Calculated properties

CsSmZnTe$_{3}$ [Cmcm] / r2SCAN+rVV10 and r2SCAN / strongest infrared line: 104 cm-1 / strongest infrared line's intensity: 251 km/mol / total infrared intensity: 856 km/mol / highest polar longitudinal frequency: 194 cm-1